Computed values

When AsTe5 (space group Cmmm) is calculated with r2SCAN+rVV10, the Te 5p orbital occupancy per atom is 4.0 and the tellurium 5p band centre (filled states only, Fermi level at zero) is -3.17 eV.